1. Fe6GaGe (P4/mmm, no. 123): LDA (VWN) total spin moment per formula unit 13.29 μB
2. ammonia borane (Cmc21, no. 36): r2SCAN+D4 total spin moment per formula unit 0.00 μB
3. Ca2CdAs2 (Cmc21, no. 36): r²SCAN total spin moment per formula unit 0.00 μB
4. Lu7ZrFe8C8 (P-4m2, no. 115): r²SCAN total spin moment per formula unit 0.00 μB
5. Hf2CoP2 (P63/mmc, no. 194): r²SCAN total spin moment per formula unit 0.00 μB
6. VWSe2Te2 (P-6m2, no. 187): r²SCAN (remark: another spin order may be lower) total spin moment per formula unit 1.00 μB
7. MnHfTaO6 (Pc): GGA-PBE total spin moment per formula unit 0.00 μB
8. V4CrOs (P3m1, no. 156): r²SCAN (remark: the magnetic order is undecided) total spin moment per formula unit 0.09 μB